Computed values

Task: estimate the r2SCAN+SOC result for Ga2CoMn in No. 139.
Answer: cobalt orbital moment m_orb for S ∥ c 0.047 μB and Co orbital magnetic moment (spin quantization axis along a) 0.070 μB

Task: estimate the r2SCAN+SOC result for IrNi4Sc in No. 216.
Answer: Sc orbital magnetic moment (spin quantization axis along a) -0.003 μB, Ni orbital magnetic moment (spin quantization axis along a) 0.016 μB and Ir orbital magnetic moment (spin quantization axis along a) 0.129 μB